Computed values

Task: estimate the r2SCAN result for rhombohedral EuCaNBr in R3m.
Answer: electron DOS effective mass 1.2 m_0, effective density of states in the conduction band at 300 K 3.1e+19 cm⁻³, gap to the next-higher conduction band in the same spin channel 1.72 eV, separation between the spin-up and spin-down conduction band minima 0.31 eV, m*_DOS,h 42 m_0 and effective DOS N_v (T = 300 K) 6.8e+21 cm⁻³

Task: estimate the r2SCAN+rVV10 result for monoclinic ZnO₂F₂ in P2/c.
Answer: phonon free energy at 50 K 54 meV per atom, phonon free energy at 100 K 50 meV per atom, phonon free energy at 200 K 31 meV per atom, phonon free energy at 298 K 4 meV per atom, phonon free energy at 600 K -119 meV per atom and phonon free energy at 1000 K -339 meV per atom

Q: What does r2SCAN give for Co₅₀Fe₃₉B₁₁ metallic glass (remark: a learned potential made the glass)?
A: The density d is 8.08 g cm⁻³.

Measurements on AlSb (F-43m) find a formation enthalpy of -12.034 kcal/mol (298 K).
Task: estimate the PET-MAD-S 1.6 (machine-learned potential) result for AlSb in F-43m.
Answer: formation energy -0.26 eV per atom

Q: What does r2SCAN give for B at the C position (B_C) (site 4 of 4) in rhombohedral Ta₅Hf₂C₇ in R3̄m (4.76% B)?
A: The average DOS within approximately ±0.4 eV of the Fermi level is 0.263 states/eV per atom.

Task: estimate the r2SCAN result for a-HfSiO₄ with a largely disordered Mg₃Ti metal gate, with 4.5 O/nm² at the interface (remark: a learned potential made the glass).
Answer: vacuum work function of the separated metal slab 3.586 eV

Task: estimate the r2SCAN+rVV10 result for orthorhombic ZnYCsSe₃ in Cmcm.
Answer: Cs 5p electron count per atom (filled states) 6.0, Cs 5p-band center vs. VBM (occupied states) -7.91 eV, Y 4d electron count per atom (filled states) 1.8, Zn 3d electron count per atom (filled states) 10, Zn 3d-band center vs. VBM (occupied states) -6.39 eV and Se 4p electron count per atom (filled states) 5.0

Task: estimate the r2SCAN result for Mg3S2Se in R3m.
Answer: formation energy -1.59 eV per atom

Task: estimate the r2SCAN with spin–orbit coupling result for holes in rhombohedral BaB₂O₄ in R3c (remark: The holes are so heavy that they may hop rather than move in bands, which the calculation assumes).
Answer: thermoelectric power at 600 K and a carrier density of 1e+18 cm⁻³ 761 μV K⁻¹, thermoelectric power at 600 K and a carrier density of 1e+19 cm⁻³ 563 μV K⁻¹, thermoelectric power at 600 K and a carrier density of 1e+20 cm⁻³ 364 μV K⁻¹ and thermoelectric power at 600 K and a carrier density of 1e+21 cm⁻³ 159 μV K⁻¹

Q: What does r2SCAN shifted to the HSE06 gap give for cubic Al₆Cd₄O₁₂Se in I4̄3m?
A: The absorption threshold for vertical transitions at α = 10 μm⁻¹ is 4.63 eV, the linear absorption coefficient (direct transitions, 589 nm) is 0.00 per μm and the ideal PCE at 0.5 μm absorber thickness (direct transitions only) is 0.0 %.

Task: estimate the r2SCAN+U result for monoclinic VPO₄F in C2/c.
Answer: saturation magnetisation μ_0M_s 0.14 T

Task: estimate the LDA result for rhombohedral Ga₃InP₃Sb in R3m (+1% biaxial strain in the (0001) plane).
Answer: average volume per atom 23.3 Å³ per atom

Q: What does r2SCAN+U+rVV10 give for KNa2CrBr6 in R3?
A: The theoretical E_g is 2.34 eV.

Q: What does r2SCAN with HSE06 band edges give for F vacancy in ZnSnF6 in R-3 (in the growth that favours it most)?
A: The ΔE_f(q = +1) with the Fermi energy at the VBM is -2.99 eV, the ΔE_f(q = 0) with the Fermi energy at the VBM is 1.62 eV and the ΔE_f(q = -1) with the Fermi energy at the VBM is 6.53 eV.

Task: estimate the r2SCAN result for tetragonal AuCuRhMn in I4̄m2.
Answer: mean atoms-in-molecules (AIM) basin volume for Mn 10.4 Å3, mean atoms-in-molecules (AIM) basin volume for Rh 16.7 Å3, mean atoms-in-molecules (AIM) basin volume for Cu 11.4 Å3 and mean atoms-in-molecules (AIM) basin volume for Au 18.6 Å3

Q: What does HSE06+D3 give for a 2D sheet of monoclinic PtZrSSe₃ in Cm (1 layer)?
A: The cleavage energy E_cl is 0.26 J/m^2.

Task: estimate the r2SCAN result for tetragonal TiScO in P4/nmm.
Answer: wavelength at the reflectance minimum 420 nm and reflectance R(λ_dip) 31 %

Q: What does r2SCAN give for W2C in P-31m?
A: The temperature derivative of thermal pressure in the a direction at 300 K is 5.7 MPa/K, the b-axis thermal pressure coefficient at 300 K is 5.7 MPa/K and the thermal pressure slope ∂P_th/∂T along c at 300 K is 5.8 MPa/K.

In the lab, Pt3Cr (Pm-3m) shows an ordered moment of 2.22 μB (for Cr, 300 K, ordered alloy).
Task: estimate the PBEsol result for L12 Pt₃Cr.
Answer: average DOS within approximately ±0.2 eV of the Fermi level 1.185 states/eV per atom, mean Fermi velocity ⟨v_F⟩ 3.251 10⁵ m/s, degree of spin polarisation around E_F 56.51 %, largest local magnetic moment (spin contribution) 2.648 μ_B, magnetocrystalline anisotropy energy (positive for an easy axis) 0.000 meV per atom and magnetocrystalline anisotropy energy density (positive for an easy axis) 0.000 MJ/m³

Q: What does HLE16 give for tetragonal WZnBa₂O₆ in I4/mmm (on the lattice of Sr2ZnWO6)?
A: The direction-averaged optical dielectric constant is 4.344, the polarization-averaged long-wavelength refractive index is 2.084 and the optical anisotropy Δn (n_e − n_o) is -0.001.

Task: estimate the r2SCAN+rVV10 result for monoclinic Sn₃HgSbP in P2₁/m.
Answer: bulk modulus K 38 GPa

Task: estimate the r2SCAN+rVV10 result for rhombohedral VHTeSe in R3m.
Answer: in-plane (ab) hole effective mass 1.6 m_0 and hole eff. mass (c direction) 1.0 m_0

Q: What does r2SCAN give for Hf4Zn3Al in Pmm2?
A: The nearest-neighbour Zn–Al distance is 2.53 Å, the shortest Zn–Zn distance is 2.53 Å and the nearest-neighbour Hf–Zn distance is 2.83 Å.

Task: estimate the r2SCAN+U result for orthorhombic WAc₃O₇ in Cmcm.
Answer: electron mass parallel to the c-axis 0.78 m_0, effective mass of electrons along the crystallographic b axis 1.5 m_0 and electron effective mass m_e* along the a direction 2.6 m_0

Q: What does HSE06 give for triclinic IrNiLa₂O₆ in P1̄?
A: The largest unsigned sphere-projected magnetic moment among nickel sites is 1.69 μ_B and the largest unsigned sphere-projected magnetic moment among iridium sites is 0.51 μ_B.

Q: What does r2SCAN+U give for monoclinic Mn₃OF₈ in Cc?
A: The saturation magnetisation μ_0M_s is 0.90 T.

Q: What does r2SCAN+SOC give for orthorhombic Ru₂FeSc₃Si₃ in Amm2?
A: The theoretical E_g is 0.00 eV.

Task: estimate the a dielectric-dependent hybrid with spin–orbit coupling result for SrGe0.25Zr0.75O3/Y0.5La0.5ScO3, strained to SrGe0.25Zr0.75O3 (001).
Answer: ΔE_v (SrGe0.25Zr0.75O3 relative to Y0.5La0.5ScO3) -0.437 eV, theoretical band gap E_g of SrGe0.25Zr0.75O3 5.997 eV and theoretical band gap E_g of Y0.5La0.5ScO3 6.233 eV

Task: estimate the r2SCAN with HSE06 band edges result for antisite F on the N sublattice (F_N) in orthorhombic Sr₂BN₂F in Pnma (site 4c at 0.32 0.25 0.73, in the growth that favours it most) (remark: further charges may be stable).
Answer: formation energy with the Fermi level at midgap 1.71 eV

When SnCa2O4 (Pbam) is measured, the band gap is 5.05 eV.
Task: estimate the HSE06 result for orthorhombic SnCa₂O₄ in Pbam.
Answer: theoretical minimum direct energy gap 4.61 eV, theoretical band-gap energy (incl. SOC) 4.55 eV, ρ_calc 4.79 g cm⁻³ and decomposition energy ΔE_d (compound minus competing phases) -24 meV per atom

Task: estimate the r2SCAN result for SrPt3As in I4mm.
Answer: plasma energy 3.48 eV, root-mean-square Fermi velocity 3.51 ×10⁵ m/s, product of resistivity and mean free path 15.3 ×10⁻¹⁶ Ω m², smallest principal plasma frequency 3.27 eV, largest principal plasma frequency 3.86 eV and best-axis ρλ 11.8 ×10⁻¹⁶ Ω m²

Q: What does r2SCAN give for SrMgAgZn in R3m?
A: The elastic constant C11 is 80.8 GPa, the elastic constant C12 is 34.0 GPa, the elastic constant C13 is 18.0 GPa, the elastic constant C33 is 44.5 GPa, the elastic constant C44 is 11.0 GPa and the elastic constant C14 is 1.0 GPa.